We ran B3LYP+SOC on RbAlPH (P6_3mc, #186) ((0001) biaxial strain, ε = -1.5%) and found that its calculated lowest direct band-gap energy E_dir is 3.655 eV, its E_strain is 3.494 meV atom⁻¹ and its ⟨σ∥⟩ (tension positive) is -1.698 GPa.